Calculated properties

According to DFT (LDA), RbSrTlCl6 (space group P312, trigonal) has an effective mass of electrons of 0.88 mₑ.

According to optB88-vdW, Ca4CdTe5 (space group I4/mmm, tetragonal) has an effective mass of electrons of 0.15 mₑ.

According to DFT-r2SCAN, yttrium oxyorthogermanate (Y2GeO5) (space group C2/c, monoclinic) has an effective mass of electrons of 0.49 mₑ.

According to DFT-r2SCAN, ScInC3N6 (space group Cm, monoclinic) has an effective mass of electrons of 1.20 mₑ.

According to r²SCAN+rVV10, InBr (space group Cmcm) has an effective mass of electrons of 0.24 mₑ.

At the optB88-vdW level, CaPb2Br6 (space group R-3m, rhombohedral) shows an effective mass of electrons of 0.43 mₑ.

At the r²SCAN+rVV10 level, Tl3SCl (space group C2/m, monoclinic) shows an effective mass of electrons of 0.42 mₑ.

At the r²SCAN+rVV10 level, Ba2MnHfTe5 (space group Cmc2_1, orthorhombic) shows an effective mass of electrons of 0.45 mₑ.

At the DFT-r2SCAN level, Fr9SbAs2 (space group Immm, orthorhombic) shows an effective mass of electrons of 0.10 mₑ.

According to DFT-r2SCAN, Cs2YbFe(CN)6 (space group Fm-3m, cubic) has an effective mass of electrons of 2.00 mₑ.

At the r²SCAN+U level, HfVF6 (space group C2/m, monoclinic) shows an effective mass of electrons of 1.60 mₑ.

According to DFT-r2SCAN, Al2Ga3N3As2 (space group C2, monoclinic) (+3% (001) biaxial strain) has an effective mass of electrons of 0.13 mₑ.

According to DFT-r2SCAN, LiMgHgF6 (space group C2/c) has an effective mass of electrons of 13.00 mₑ.

At the DFT-r2SCAN level, CaZnHf2N4 (space group Cmcm) shows an effective mass of electrons of 0.59 mₑ.

At the r²SCAN+rVV10 level, Pd2Se3 (space group Pmmn, orthorhombic) shows an effective mass of electrons of 0.75 mₑ.

According to r²SCAN+U, Fe2SnCl6 (space group C2/m, monoclinic) has an effective mass of electrons of 11.00 mₑ.

According to DFT-r2SCAN, NaTiO(PO4) (space group P2_1/c, monoclinic) has an effective mass of electrons of 4.50 mₑ.

According to r²SCAN+D3(BJ)-ATM, RbScC2S4O2 (space group P-1) (remark: doubtful) has an effective mass of electrons of 1.10 mₑ.

At the GFN1-xTB (tight binding) level, B2NP (space group P-4m2, tetragonal) shows an effective mass of electrons of 0.98 mₑ.

According to r²SCAN+rVV10, N2TeS2 (space group C2/m, monoclinic) has an effective mass of electrons of 0.25 mₑ.

At the r²SCAN+rVV10 level, C10H16F6N10O2Si (space group P-1, triclinic) shows an effective mass of electrons of 7.10 mₑ.

According to DFT-r2SCAN, BaNbF6 (space group R-3m) has an effective mass of electrons of 7.60 mₑ.

According to PBEsol+D3, AsOF (space group Cc, monoclinic) (+3% (100) biaxial strain) has an effective mass of electrons of 0.85 mₑ.

At the r²SCAN+U level, MgZnMoO4 (space group Imma) shows an effective mass of electrons of 5.10 mₑ.